Simulation summary

compound, symmetry, theory, remark, result
monoclinic zirconium aluminum sulfide Zr₄Al₂S, C2/m, DFT (r2SCAN), -, elastic constant (C11) 162 GPa; elastic constant (C12) 120 GPa; elastic constant (C13) 56.1 GPa; elastic constant (C22) 152 GPa; elastic constant (C23) 94.5 GPa; elastic constant (C33) 226 GPa
Al3Sn(BO3)4, R32, r2SCAN and HSE06, -, elastic constant (C11) 436 GPa; elastic constant (C12) 181 GPa; elastic constant (C13) 95.3 GPa; elastic constant (C33) 266 GPa; elastic constant (C44) 77.8 GPa; elastic constant (C14) 17.0 GPa
orthorhombic Cd₂ZnTe₂Se, Cmc2₁, r2SCAN+rVV10 and r2SCAN, -, elastic constant (C11) 74.3 GPa; elastic constant (C12) 41.4 GPa; elastic constant (C13) 32.8 GPa; elastic constant (C22) 73.1 GPa; elastic constant (C23) 32.0 GPa; elastic constant (C33) 85.6 GPa
triclinic C₂₀H₃₆NiS₈, P1̄, r2SCAN+rVV10, -, elastic constant (C45) 1.7 GPa; elastic constant (C46) 0.0 GPa; elastic constant (C56) 1.7 GPa
Pt2RhAl, Fmmm, DFT (r2SCAN), -, elastic constant (C44) 75.8 GPa; elastic constant (C55) 97.8 GPa; elastic constant (C66) 98.4 GPa
CaY2Zn2, Cmcm, DFT (r2SCAN), -, elastic constant (C11) 81.1 GPa; elastic constant (C12) 33.6 GPa; elastic constant (C13) 33.4 GPa; elastic constant (C22) 92.3 GPa; elastic constant (C23) 15.7 GPa; elastic constant (C33) 82.2 GPa
Ba8GaGe2, C2/m, DFT (r2SCAN), -, elastic constant (C11) 27.3 GPa; elastic constant (C12) 11.8 GPa; elastic constant (C13) 10.0 GPa; elastic constant (C22) 32.8 GPa; elastic constant (C23) 10.6 GPa; elastic constant (C33) 26.4 GPa
orthorhombic strontium silver nitride Sr₅Ag₂N, Fmmm, r2SCAN+rVV10, elastically unstable, elastic constant (C44) -2.0 GPa; elastic constant (C55) 10.9 GPa; elastic constant (C66) 20.6 GPa
monoclinic holmium nickel boride HoNi₂B₂, C2/c, DFT (r2SCAN), -, elastic constant (C44) 86.5 GPa; elastic constant (C55) 90.8 GPa; elastic constant (C66) 71.4 GPa; elastic constant (C15) 4.0 GPa; elastic constant (C25) -18.5 GPa; elastic constant (C35) 3.8 GPa
cubic intermetallic ScNi₄Au, F4̄3m, DFT (r2SCAN), -, elastic constant (C11) 280 GPa; elastic constant (C12) 128 GPa; elastic constant (C44) 92.5 GPa
monoclinic C₈H₈Cl₂CuN₄O₈, C2/c, r2SCAN+rVV10, -, elastic constant (C11) 39.2 GPa; elastic constant (C12) 13.8 GPa; elastic constant (C13) 20.4 GPa; elastic constant (C22) 65.3 GPa; elastic constant (C23) 46.6 GPa; elastic constant (C33) 70.1 GPa
tetragonal praseodymium nickel silicide PrNi₂Si₂, I4/mmm, DFT (r2SCAN), -, elastic constant (C11) 246 GPa; elastic constant (C12) 69.3 GPa; elastic constant (C13) 93.4 GPa; elastic constant (C33) 190 GPa; elastic constant (C44) 88.7 GPa; elastic constant (C66) 58.5 GPa
beta-AgVO3, Cm, DFT (r2SCAN), -, elastic constant (C44) 9.9 GPa; elastic constant (C55) 31.9 GPa; elastic constant (C66) 14.9 GPa; elastic constant (C15) 7.5 GPa; elastic constant (C25) 12.7 GPa; elastic constant (C35) -3.5 GPa
tetragonal intermetallic Zr₄InSn, P4/mcc, DFT (r2SCAN), -, elastic constant (C11) 156 GPa; elastic constant (C12) 71.6 GPa; elastic constant (C13) 70.1 GPa; elastic constant (C33) 209 GPa; elastic constant (C44) 81.7 GPa; elastic constant (C66) 50.9 GPa
triclinic PdPS₄, P1̄, r2SCAN+rVV10, -, elastic constant (C24) -11.1 GPa; elastic constant (C25) 7.7 GPa; elastic constant (C26) -5.7 GPa; elastic constant (C34) -8.8 GPa; elastic constant (C35) 4.1 GPa; elastic constant (C36) -6.3 GPa
orthorhombic Ti₅CN₄, Immm, DFT (r2SCAN), -, elastic constant (C44) 190 GPa; elastic constant (C55) 231 GPa; elastic constant (C66) 192 GPa
tetragonal intermetallic WMo₄Rh₅, P4/mmm, DFT (r2SCAN), -, elastic constant (C11) 594 GPa; elastic constant (C12) 94.5 GPa; elastic constant (C13) 197 GPa; elastic constant (C33) 494 GPa; elastic constant (C44) 194 GPa; elastic constant (C66) 76.0 GPa
triclinic SrV₃(BO₃)₄, P1, r2SCAN+U, -, elastic constant (C24) -20.7 GPa; elastic constant (C25) -10.7 GPa; elastic constant (C26) -41.5 GPa; elastic constant (C34) -35.2 GPa; elastic constant (C35) -42.3 GPa; elastic constant (C36) 11.8 GPa
triclinic C₁₈H₂₀Ag₂N₄O₆S₂, P1̄, r2SCAN+rVV10, -, elastic constant (C11) 42.5 GPa; elastic constant (C12) 13.7 GPa; elastic constant (C13) 10.0 GPa; elastic constant (C22) 18.1 GPa; elastic constant (C23) 9.8 GPa; elastic constant (C33) 32.8 GPa
monoclinic CaLaCrVO₆, Pc, r2SCAN+U, -, elastic constant (C44) 97.2 GPa; elastic constant (C55) 101 GPa; elastic constant (C66) 108 GPa; elastic constant (C15) 0.5 GPa; elastic constant (C25) 3.0 GPa; elastic constant (C35) -4.7 GPa
monoclinic silver indium fluoride Ag₃InF₇, Cm, DFT (r2SCAN), -, elastic constant (C11) 85.2 GPa; elastic constant (C12) 57.6 GPa; elastic constant (C13) 56.1 GPa; elastic constant (C22) 78.1 GPa; elastic constant (C23) 58.2 GPa; elastic constant (C33) 103 GPa
Ce2H2BrCl3, P3m1, r2SCAN+rVV10, -, elastic constant (C11) 96.1 GPa; elastic constant (C12) 22.7 GPa; elastic constant (C13) 8.5 GPa; elastic constant (C33) 25.8 GPa; elastic constant (C44) 7.4 GPa; elastic constant (C14) -0.1 GPa
monoclinic K₂GeSe₄, P2₁/c, r2SCAN+rVV10, -, elastic constant (C46) 2.6 GPa
monoclinic SbS₂, C2/m, r2SCAN+rVV10, -, elastic constant (C44) 9.9 GPa; elastic constant (C55) 13.5 GPa; elastic constant (C66) 28.7 GPa; elastic constant (C15) 4.9 GPa; elastic constant (C25) -0.4 GPa; elastic constant (C35) -1.5 GPa
monoclinic intermetallic BaAg₉Zn₃, C2/m, DFT (r2SCAN), -, elastic constant (C11) 128 GPa; elastic constant (C12) 55.6 GPa; elastic constant (C13) 61.5 GPa; elastic constant (C22) 96.8 GPa; elastic constant (C23) 66.5 GPa; elastic constant (C33) 104 GPa
Mg2CoGe2, C2/m, DFT (r2SCAN), -, elastic constant (C11) 138 GPa; elastic constant (C12) 41.8 GPa; elastic constant (C13) 57.3 GPa; elastic constant (C22) 158 GPa; elastic constant (C23) 39.0 GPa; elastic constant (C33) 148 GPa
hexagonal intermetallic Y₃RhAu₂In₃, P6̄2m, DFT (r2SCAN), -, elastic constant (C11) 152 GPa; elastic constant (C12) 69.6 GPa; elastic constant (C13) 81.2 GPa; elastic constant (C33) 116 GPa; elastic constant (C44) 58.3 GPa
CsC2N5, C2/c, DFT (r2SCAN), -, elastic constant (C44) 4.3 GPa; elastic constant (C55) 6.5 GPa; elastic constant (C66) 3.2 GPa; elastic constant (C15) 3.2 GPa; elastic constant (C25) 0.0 GPa; elastic constant (C35) 1.7 GPa
C12H12N4O3, P-1, r2SCAN+rVV10, -, elastic constant (C45) -6.0 GPa; elastic constant (C46) 6.6 GPa; elastic constant (C56) -4.9 GPa
monoclinic PdGeSb, P2₁/c, DFT (r2SCAN), -, elastic constant (C11) 124 GPa; elastic constant (C12) 50.4 GPa; elastic constant (C13) 88.2 GPa; elastic constant (C22) 218 GPa; elastic constant (C23) 73.9 GPa; elastic constant (C33) 169 GPa
triclinic Sc(NH₃)Cl₃, P1̄, r2SCAN+rVV10, -, elastic constant (C45) 2.3 GPa; elastic constant (C46) -1.8 GPa; elastic constant (C56) -3.4 GPa
monoclinic silver chromium titanium sulfide AgCrTiS₄, P2, DFT (r2SCAN), -, elastic constant (C46) 3.0 GPa